1. Al2MgP2 in P6_3/mmc: AM05 energy of formation -0.40 eV/atom
2. Pt5CaAs in P4/mmm: DFT (r2SCAN) energy of formation -0.55 eV/atom
3. PbSi7P10 in P1: DFT (r2SCAN) energy of formation -0.17 eV/atom
4. SnZnCa2F8 in P2/m: DFT (r2SCAN) energy of formation -3.27 eV/atom
5. Sn2O(CN2) in Pccn: r2SCAN+rVV10 energy of formation -0.44 eV/atom
6. RuAgF6 in F-43m: DFT (r2SCAN) energy of formation -1.78 eV/atom
7. TaRhO4 in I4_1md: DFT (r2SCAN) energy of formation -2.19 eV/atom
8. GeW7S16 in P-6m2: HSE06+D3 energy of formation -0.68 eV/atom
9. ThAl2SrO6 in Cmcm: PBE0 energy of formation -3.40 eV/atom
10. LiC2S2 in C2/m: DFT (PBEsol) energy of formation -0.07 eV/atom
11. MoRu5Si4 in P4/mmm: SevenNet-0 (machine-learned potential) energy of formation -0.49 eV/atom
12. TiPdIrAu in I-4m2: SevenNet-0 (machine-learned potential) energy of formation -0.51 eV/atom